Crystal & Symmetry & Functional & Result \\
\hline
INa3O4 & Pmn21, orthorhombic & r2SCAN shifted to the HSE06 gap & static refractive index n(0) 1.84; ion-clamped dielectric constant 3.40; n(589 nm) 1.90; double refraction at long wavelengths 0.161; optical anisotropy Δn (589 nm) 0.165; Abbe no. 17 \\
K2PaS6U2 & C2/m, monoclinic & r2SCAN+rVV10 shifted to the HSE06 gap & static refractive index n(0) 3.08; ion-clamped dielectric constant 9.48; n(589 nm) 1.95; double refraction at long wavelengths 1.284; optical anisotropy Δn (589 nm) 0.393; threshold energy for direct absorption of 1 per micrometer 0.86 eV \\